zinc blende SZn by Boltzmann equation in r²SCAN -> coherence fraction κC/(κP + κC) at 300 K from r2SCAN BTE calculations 1.08 %, r2SCAN Boltzmann-transport lattice thermal conductivity anisotropy (highest/lowest direction) at 300 K 1.00, κ_lat along the lowest-conductivity axis (T = 300 K, BTE, r²SCAN) 36.06 W/(m K), average phonon linewidth-to-frequency ratio at 300 K from the Boltzmann transport equation with r2SCAN 1.78 %, average κL (r2SCAN, 300 K) 36.1 W/(m K); vs experimental value: thermal conductivity = 27 W/(m K) (m-SZn grade)
As2Ga2Sr in No. 10 by Boltzmann equation in r²SCAN -> coherence fraction κC/(κP + κC) at 300 K from r2SCAN BTE calculations 5.22 %, r2SCAN Boltzmann-transport lattice thermal conductivity anisotropy (highest/lowest direction) at 300 K 1.60, κ_lat along the lowest-conductivity axis (T = 300 K, BTE, r²SCAN) 3.61 W/(m K), mode-averaged phonon linewidth normalized by frequency at 300 K with the r2SCAN meta-GGA 1.1 %, orientation-averaged phonon thermal conductivity at 300 K from r²SCAN Boltzmann transport calculations 4.70 W/(m K)
BaTe2 in No. 140 by Boltzmann equation in r²SCAN -> coherence fraction κC/(κP + κC) at 300 K from r2SCAN BTE calculations 7.00 %, lattice thermal conductivity anisotropy κ_max/κ_min at 300 K (r2SCAN) 1.02, lowest directional κL at 300 K (r2SCAN) 1.40 W/(m K), mode-averaged phonon linewidth normalized by frequency at 300 K with the r2SCAN meta-GGA 2.7 %, orientation-averaged phonon thermal conductivity at 300 K from r²SCAN Boltzmann transport calculations 1.42 W/(m K)
Lu2O4 in No. 12 by Boltzmann equation in r²SCAN -> coherence fraction κC/(κP + κC) at 300 K from r2SCAN BTE calculations 0.75 %, r2SCAN Boltzmann-transport lattice thermal conductivity anisotropy (highest/lowest direction) at 300 K 1.25, κ_lat along the lowest-conductivity axis (T = 300 K, BTE, r²SCAN) 18.12 W/(m K), average phonon linewidth-to-frequency ratio at 300 K from the Boltzmann transport equation with r2SCAN 1.12 %, average κL (r2SCAN, 300 K) 20.8 W/(m K)
YAsO4 in P21/c by Boltzmann equation in r²SCAN -> coherence fraction κC/(κP + κC) at 300 K from r2SCAN BTE calculations 15.27 %, r2SCAN Boltzmann-transport lattice thermal conductivity anisotropy (highest/lowest direction) at 300 K 1.11, κ_lat along the lowest-conductivity axis (T = 300 K, BTE, r²SCAN) 3.01 W/(m K), average phonon linewidth-to-frequency ratio at 300 K from the Boltzmann transport equation with r2SCAN 2.18 %, orientation-averaged phonon thermal conductivity at 300 K from r²SCAN Boltzmann transport calculations 3.14 W/(m K)
AsCdInS in No. 160 by Boltzmann equation in r²SCAN+rVV10 -> coherence fraction κC/(κP + κC) at 300 K from r2SCAN BTE calculations 0.58 %, r2SCAN Boltzmann-transport lattice thermal conductivity anisotropy (highest/lowest direction) at 300 K 1.03, κ_lat along the lowest-conductivity axis (T = 300 K, BTE, r²SCAN) 12.20 W/(m K), average phonon linewidth-to-frequency ratio at 300 K from the Boltzmann transport equation with r2SCAN 1.09 %, orientation-averaged phonon thermal conductivity at 300 K from r²SCAN Boltzmann transport calculations 12.43 W/(m K)
Si3C2S2 in P42/nmc by Boltzmann equation in r²SCAN+D4 -> coherence fraction κC/(κP + κC) at 300 K from r2SCAN BTE calculations 0.00 %, orientation-averaged phonon thermal conductivity at 300 K from r²SCAN Boltzmann transport calculations 107.14 W/(m K), mean relative phonon linewidth at 300 K (dispersion-corrected r2SCAN) 0.3 %, vdW-corrected r2SCAN phonon thermal conductivity κph in the direction of poorest heat conduction at 300 K 4.10 W/(m K), r2SCAN Boltzmann-transport lattice thermal conductivity anisotropy (highest/lowest direction) at 300 K 38.74